Simulation summary

crystal & symmetry & theory & result \\
\hline
InMo4O6 & P4/mbm & r2SCAN & volume of the conventional unit cell (Z = 2) 268.6 Å³; volume per atom 12.21 Å³ \\
tetragonal WSiC2 & P-4m2, tetragonal & PET-OMat-S (machine-learned potential) & cell volume 47.38 Å³; number of atoms in the cell 4 \\
monoclinic Mo2ScN3 & C2/m, monoclinic & r2SCAN & unit cell volume 785.5 Å³; number of formula units Z 12 \\
orthorhombic NbTiSiGe & Pmm2, orthorhombic & r2SCAN & unit cell volume 126.6 Å³; number of formula units Z 2 \\
monoclinic Mg2Ge2PSb3 & C2, monoclinic & PET-OMat-S (machine-learned potential) & unit cell volume 473.5 Å³; number of formula units Z 2; volume per atom 29.59 Å³ \\
trigonal Ba3As2S8 & P-3m1, trigonal & r2SCAN+rVV10 & unit cell volume (13 atoms) 343.8 Å³ \\
PbZnSSe & R3m & PBEsol & cell volume (hexagonal axes, Z = 3) 262.5 Å³; volume per atom 21.88 Å³ \\
orthorhombic HgRuCsAs & Cmce, orthorhombic & r2SCAN & volume of the conventional unit cell (Z = 8) 952.0 Å³; volume per atom 29.75 Å³ \\
3R-CrCuO2 & - & r2SCAN+U, at 300 K with vibrations & unit cell volume (hexagonal axes) 132.0 Å³; number of formula units Z 3; volume per atom 11.00 Å³ \\
LiAuO & Fddd & PBE & conventional cell volume 638.8 Å³; number of atoms in the cell 48 \\
rhombohedral MgGeO3 & R32, rhombohedral & PET-OMat-S (machine-learned potential) & cell volume (hexagonal axes, 30 atoms) 300.6 Å³ \\
Tl2O2ClBr & Pmm2 & r2SCAN+D3(BJ) & unit cell volume 132.6 Å³; number of atoms in the cell 6 \\
triclinic C18H4F4N4S4 & P-1, triclinic & rVV10 & volume of the conventional unit cell (34 atoms) 406.9 Å³; volume per atom 11.97 Å³ \\
orthorhombic ordered In0.25Al0.625Ga0.125Sb0.25As0.75 & Fmm2, orthorhombic & r2SCAN & unit cell volume 1647 Å³; number of atoms in the cell 64 \\
GaAl2PAs2 & I-4m2 & r2SCAN & unit cell volume (Z = 2) 265.3 Å³ \\
orthorhombic Sn5NbCs2 & Cmcm, orthorhombic & r2SCAN & cell volume (32 atoms) 1367 Å³ \\
PuOCl4 & I4/m & r2SCAN+rVV10 & unit cell volume 306.2 Å³; number of formula units Z 2 \\
monoclinic ZrAl2SrO6 & C2/c, monoclinic & r2SCAN & conventional cell volume (40 atoms) 513.6 Å³; volume per atom 12.84 Å³ \\
tetragonal UCu4O5 & I4/m, tetragonal & r2SCAN+U & unit cell volume 218.0 Å³; number of atoms in the cell 20 \\
rhombohedral Li3Cs3P2 & R-3m, rhombohedral & PBEsol & cell volume (hexagonal axes) 736.4 Å³; number of formula units Z 3; volume per atom 30.68 Å³ \\
Nb2Al & I4/mmm & PBEsol & volume of the unit cell (Z = 2) 102.3 Å³ \\
rhombohedral ordered Mg0.75Zn0.25O & R-3m, rhombohedral & r2SCAN & unit cell volume (hexagonal axes) 225.6 Å³; number of atoms in the cell 24; volume per atom 9.400 Å³ \\
rhombohedral Y2AsBr2 & R-3m, rhombohedral & vdW-DF3-opt2 & volume of the conventional unit cell (hexagonal axes) 411.1 Å³; number of atoms in the cell 15; volume per atom 27.41 Å³ \\
orthorhombic Sn2ZrPb3O9 & Amm2, orthorhombic & r2SCAN & unit cell volume (Z = 2) 423.8 Å³ \\
cubic BiIn & Fm-3m, cubic & SCAN & volume of the conventional unit cell 243.5 Å³; number of formula units Z 4 \\
monoclinic U3O6F & P21/m, monoclinic & r2SCAN & volume of the unit cell (Z = 2) 248.6 Å³; volume per atom 12.43 Å³ \\
hexagonal NiMn4C2As & P-6m2, hexagonal & MACE-MPA-0 (machine-learned potential) & unit cell volume 85.88 Å³; number of formula units Z 1 \\
trigonal B2AsSb & P3m1, trigonal & PBE & cell volume V 64.68 Å³; number of formula units Z 1; volume per atom 16.17 Å³ \\
tetragonal AuPt2Hf & I4/mmm, tetragonal & r2SCAN & cell volume V 133.2 Å³; number of formula units Z 2; volume per atom 16.65 Å³ \\
monoclinic BiSnAs3S7 & Cm, monoclinic & PBEsol & volume of the conventional unit cell (Z = 2) 523.2 Å³; volume per atom 21.80 Å³ \\
MoCuZn2 & P4/mmm & r2SCAN & conventional cell volume (Z = 1) 53.94 Å³ \\
tetragonal Tl8Ba & I4/mmm, tetragonal & r2SCAN+rVV10 & conventional cell volume (Z = 2) 563.9 Å³ \\